DFT results

Mg2SnGeN4 [Pmn21, No. 31], missing nitrogen atom, site 2a at 0 0.36 0.11 by r2SCAN with HSE06 band edges -> (+3/+2) triple donor level above the valence band 0.31 eV, (+3/+2) triple donor level below the conduction band 2.42 eV, (+2/+1) double donor level above the valence band 0.32 eV, (+2/+1) double donor level below the conduction band 2.41 eV, (+1/0) donor level above the valence band 2.36 eV, donor ionization energy (+1/0) 0.37 eV
CaAgSbTe3 [P21/m], Ca on Sb's site by DD-RSH-CAM -> acceptor ionization energy (0/-1) 0.00 eV, (0/-1) acceptor level below the conduction band 1.23 eV
Cd3SiO5 [P4/nmm], In on Cd's site, site 2c at 0.25 0.25 0.46 by r2SCAN with HSE06 band edges (remark: further charges may be stable) -> (+1/0) donor level above the valence band 2.50 eV, donor ionization energy (+1/0) 0.02 eV
NaSmSe2 [R-3m, No. 166], sodium-site magnesium by HSE06 hybrid DFT (remark: 4f levels left out) -> (+1/0) donor level above the valence band 2.50 eV, donor ionization energy (+1/0) 0.04 eV
BiBO3 [P21/c], C on O's site, site 4e at 0.43 0.61 0.33 by r2SCAN with HSE06 band edges (remark: further charges may be stable) -> (+3/+2) triple donor level above the valence band 1.12 eV, (+3/+2) triple donor level below the conduction band 3.31 eV, (+2/+1) double donor level above the valence band 1.57 eV, (+2/+1) double donor level below the conduction band 2.86 eV, (+1/0) donor level above the valence band 1.99 eV, donor ionization energy (+1/0) 2.44 eV
amorphous In2O3, interstitial C, mean over sites by HSE06 hybrid DFT (remark: this method failed its lab check; a learned potential made the glass; often metastable) -> (+4/+2) transition level above the valence band 2.23 eV, (+4/+2) transition level below the conduction band -0.15 eV
chalcopyrite-type BeSiP2, missing beryllium atom by HSE06 hybrid DFT (remark: further charges may be stable) -> (+2/0) transition level above the valence band 0.36 eV, (+2/0) transition level below the conduction band 1.51 eV, acceptor ionization energy (0/-1) 0.61 eV, (0/-1) acceptor level below the conduction band 1.27 eV, (-1/-2) double acceptor level above the valence band 1.08 eV, (-1/-2) double acceptor level below the conduction band 0.79 eV
Al3BC3 [P63cm], Al vacancy, site 6c at 0.35 0 0.89 by HSE06 hybrid DFT (remark: further charges may be stable) -> (+3/+2) triple donor level above the valence band 0.73 eV, (+3/+2) triple donor level below the conduction band 1.84 eV, (+2/-1) transition level above the valence band 0.81 eV, (+2/-1) transition level below the conduction band 1.76 eV, (-1/-2) double acceptor level above the valence band 0.98 eV, (-1/-2) double acceptor level below the conduction band 1.60 eV
Sr2MgAs2 [Cmc21], C on As's site, site 4a at 0 0.17 0.73 by r2SCAN+rVV10 with HSE06 band edges -> acceptor ionization energy (0/-1) 0.76 eV, (0/-1) acceptor level below the conduction band 1.09 eV
CaMgSi [Pnma, No. 62], magnesium-site lithium by HSE06 hybrid DFT -> acceptor ionization energy (0/-1) 0.00 eV, (0/-1) acceptor level below the conduction band 0.29 eV
CaMgGe [Pnma, No. 62], native magnesium interstitial by HSE06 hybrid DFT (remark: further charges may be stable) -> (+2/+1) double donor level above the valence band 0.24 eV, (+2/+1) double donor level below the conduction band 0.05 eV, (+1/0) donor level above the valence band 0.28 eV, donor ionization energy (+1/0) 0.01 eV
SrMgB2O5 [P21/c, No. 14], oxygen-site nitrogen, site 4e at 0.28 0.08 0.55 by r2SCAN with HSE06 band edges -> (+1/0) donor level above the valence band 0.76 eV, donor ionization energy (+1/0) 5.87 eV, acceptor ionization energy (0/-1) 2.52 eV, (0/-1) acceptor level below the conduction band 4.11 eV
NaW2O5(AsO4) [P212121], Pm on Na's site by HSE06 hybrid DFT (remark: further charges may be stable; 4f levels left out) -> (+2/+1) double donor level above the valence band 3.07 eV, (+2/+1) double donor level below the conduction band 0.15 eV
Bi2Se3 [C2/m, No. 12], selenium-site arsenic, site 4i at 0.17 0 0.14 by r2SCAN+rVV10 with HSE06 band edges -> (+1/-1) transition level above the valence band 0.28 eV, (+1/-1) transition level below the conduction band 0.56 eV
O66.67Si33.33 glass, silicon-site vanadium, mean over sites by r2SCAN meta-GGA (remark: the same calculation in HSE06 failed its lab check; a learned potential made the glass) -> (+1/0) donor level above the valence band 2.15 eV, acceptor ionization energy (0/-1) 4.25 eV, (-1/-2) double acceptor level above the valence band 7.08 eV
double perovskite Ba2YSbO6 [Fm-3m, No. 225], barium-site potassium by DD-RSH-CAM (remark: further charges may be stable) -> acceptor ionization energy (0/-1) 1.37 eV, (0/-1) acceptor level below the conduction band 5.78 eV